Calculated properties

When rozenite (FeSO4·4H2O) is calculated with HSE06, the sizes of the largest moments within atomic spheres (Fe) is 3.51 μB.